Q: What does PBEsol+DMFT give for GaAuPdPt [No. 99]?
A: The Sommerfeld coefficient γ is 2.744 mJ/(mol K²).

Q: What does PBEsol+DMFT give for Au₂Mo₃V₃ [No. 155] (in the unit cell of V₃Mo₃Ni₂)?
A: The Sommerfeld coefficient γ is 31.920 mJ/(mol K²).

Task: estimate the PBEsol+DMFT result for CrZn4Ir4 [Cm].
Answer: Sommerfeld coefficient γ 53.919 mJ/(mol K²)

Task: estimate the PBEsol+DMFT result for Mg2Sc2Ni [Fmmm].
Answer: Sommerfeld coefficient γ 7.265 mJ/(mol K²)

Task: estimate the PBEsol+DMFT result for Mo₂V₂SeTe₇ [No. 156].
Answer: Sommerfeld coefficient γ 39.55 mJ/(mol K²)

Task: estimate the PBEsol+DMFT result for the (110) SnAuPd surface [No. 107] (10.0-Å-thick slab).
Answer: Sommerfeld coefficient γ 1.845 mJ/(mol K²)

Task: estimate the PBEsol+DMFT result for MnLu₆As₂ [No. 189] (in the unit cell of Sc₆MnAs₂).
Answer: Sommerfeld coefficient γ 14.931 mJ/(mol K²)

Task: estimate the PBEsol+DMFT result for Al₃PtTi₂ [No. 194].
Answer: Sommerfeld coefficient γ 20.496 mJ/(mol K²)

Task: estimate the PBEsol+DMFT result for AlCu₂Co₂Ir [No. 44] (at 3 GPa).
Answer: Sommerfeld coefficient γ 55.260 mJ/(mol K²)

Q: What does PBEsol+DMFT give for hexagonal tricobalt nitride (Co3N) (+1.5% axial strain in the [0001] direction)?
A: The Sommerfeld coefficient γ is 46.00 mJ/(mol K²).

Task: estimate the PBEsol+DMFT result for PdCoP [No. 129].
Answer: Sommerfeld coefficient γ 1.743 mJ/(mol K²)

Task: estimate the PBEsol+DMFT result for MnNb₂ [No. 139].
Answer: Sommerfeld coefficient γ 4.692 mJ/(mol K²)